Simulation summary

[r²SCAN] L12 VRh₃, evaluated at temperature T = 300 K: median MFP of heat-carrying phonons = 16 nm, median heat-carrier speed = 2.3 km s⁻¹, median relaxation time τ of the heat carriers = 6.9 ps
[r2SCAN+rVV10] rhombohedral SnP₂S₆ (R3, rhombohedral), evaluated at temperature T = 600 K: median MFP of heat-carrying phonons = 38 nm, median heat-carrier speed = 2.9 km s⁻¹, median relaxation time τ of the heat carriers = 11 ps
[r²SCAN] trigonal KGaPH (P3m1, trigonal), evaluated at temperature T = 600 K: median MFP of heat-carrying phonons = 6.6 nm, median heat-carrier speed = 2.6 km s⁻¹, median relaxation time τ of the heat carriers = 2.4 ps
[r²SCAN] LiZnSb (F-43m), at 300 K: median MFP of heat-carrying phonons = 27 nm, median heat-carrier speed = 2.1 km s⁻¹, median relaxation time τ of the heat carriers = 12 ps
[r2SCAN+rVV10] La2Hf2O5Te2 (I4/mmm), at 600 K: median MFP of heat-carrying phonons = 18 nm, median heat-carrier speed = 2.2 km s⁻¹, median relaxation time τ of the heat carriers = 8.0 ps
[r2SCAN+U] trigonal Zn₄MnO₅ (P3m1, trigonal), evaluated at temperature T = 300 K: median MFP of heat-carrying phonons = 60 nm, median heat-carrier speed = 2.5 km s⁻¹, median relaxation time τ of the heat carriers = 25 ps
[r²SCAN] zircon GdVO₄, evaluated at temperature T = 300 K: median MFP of heat-carrying phonons = 39 nm, median heat-carrier speed = 3.1 km s⁻¹, median relaxation time τ of the heat carriers = 11 ps
[r²SCAN] tetragonal Ta₅Ge₃ (I4/mcm, tetragonal), evaluated at temperature T = 300 K: median MFP of heat-carrying phonons = 37 nm, median heat-carrier speed = 2.6 km s⁻¹, median relaxation time τ of the heat carriers = 15 ps
[r²SCAN] monoclinic MgV₂O₆ (C2/c, monoclinic), evaluated at temperature T = 300 K: median MFP of heat-carrying phonons = 6.7 nm, median heat-carrier speed = 2.9 km s⁻¹, median relaxation time τ of the heat carriers = 2.7 ps
[r²SCAN] rhombohedral Ba₂CuO₂Cl (R3̄m, rhombohedral), evaluated at temperature T = 300 K: median MFP of heat-carrying phonons = 17 nm, median heat-carrier speed = 1.8 km s⁻¹, median relaxation time τ of the heat carriers = 9.1 ps
[r²SCAN] PtP2O6 (Pmna), at 300 K: median MFP of heat-carrying phonons = 78 nm, median heat-carrier speed = 2.6 km s⁻¹, median relaxation time τ of the heat carriers = 31 ps
[r2SCAN+rVV10] orthorhombic Ba₂YAlS₅ (Cmc2₁, orthorhombic), evaluated at temperature T = 300 K: median MFP of heat-carrying phonons = 28 nm, median heat-carrier speed = 2.1 km s⁻¹, median relaxation time τ of the heat carriers = 13 ps